| crystal | symmetry | functional | result |
|---|---|---|---|
| ZnPt3Ti2 | C2/m | DFT-LDA | net magnetic moment 0.00 μB per formula unit |
| L12 Fe3Pt | Pm-3m | GGA-PBEsol | total magnetic moment per formula unit 0.00 μB |